Calculated properties

According to HSEsol, the (100) surface of ZnAlNO (space group Pca21) (8.2 Å film) has a surface electron affinity of 3.26 eV.
According to hybrid DFT (HSE06), the (0001) surface of BiSbTe3 (space group R3m) (ending in Te over Sb, from the bulk band edges) has a surface electron affinity of 4.28 eV.
At the WC level, a (11-20)-oriented surface of lithium azide (space group R-3m) (thickness t = 8.1 Å) shows a surface electron affinity of 2.51 eV.
According to optB86b-vdW, a sheet of WMoS2Se2 (space group P2/m) (1 layer) (remark: doubtful) has a surface electron affinity of 4.38 eV.
At the hybrid DFT (HSE06) level, a (001)-oriented surface of ordered AgGaSe₁.₅S₀.₅ (space group C2) (outermost layer Ag, subsurface Se, from the bulk band edges) shows a surface electron affinity of 4.27 eV.
According to r2SCAN+rVV10, the (010) surface of AsOF (space group Cc) (ending in AsF over O, from the bulk band edges) has a surface electron affinity of 2.17 eV.
According to hybrid DFT (HSE06), the (010) surface of Y2V2O7 (space group P-1) (ending in O over YO, from the bulk band edges) has a surface electron affinity of 2.75 eV.
At the r2SCAN+rVV10 level, the (100) surface of Tm(OH)2Cl (space group P21/m) (ending in O over H, from the bulk band edges) (remark: 4f levels left out) shows a surface electron affinity of 2.14 eV.
At the r2SCAN+U level, the (11-20) surface of Sr4NiO6 (space group R-3c) (ending in 2 Sr over 2 O, from the bulk band edges) shows a surface electron affinity of 2.04 eV.
According to DFT (r2SCAN), a (11-2)-oriented surface of Nb₂O₁₂Y₅ (space group C2/m) (outermost layer O, subsurface NbO₄, O and 2 Y, from the bulk band edges) has a surface electron affinity of 2.83 eV.
At the r2SCAN+rVV10 level, the (210) surface of MgHg3Se4 (space group P-43m) (ending in half a plane of Hg over half a plane of Se, Mg (out of MgHg) and 2 Se, from the bulk band edges) shows a surface electron affinity of 5.28 eV.
According to hybrid DFT (HSE06), a (001)-oriented surface of As₄BeGe₂Zn (space group I-4) (outermost layer half a layer of ZnGe, subsurface 2 As, from the bulk band edges) has a surface electron affinity of 3.27 eV.
At the hybrid DFT (HSE06) level, a (001)-oriented surface of alpha-PbCl2-type manganese(II) fluoride (thickness t = 13.7 Å) (remark: not the ground state) shows a surface electron affinity of 3.19 eV.
According to hybrid DFT (HSE06), a (100)-oriented surface of Ba₃Ga₃N₅ (space group C2/c) (outermost layer Ba, subsurface Ba and 2 N, from the bulk band edges) has a surface electron affinity of -0.10 eV.
According to r2SCAN+U, the (001) surface of Ca2MnTa2O8 (space group C2/c) (ending in half a plane of O over half a plane of O, half a plane of O and O, from the bulk band edges) has a surface electron affinity of 2.42 eV.
According to DFT (r2SCAN), a (111)-oriented surface of GeIrMnTi (space group F-43m) (outermost layer Mn, subsurface Ge, from the bulk band edges) has a surface electron affinity of 2.85 eV.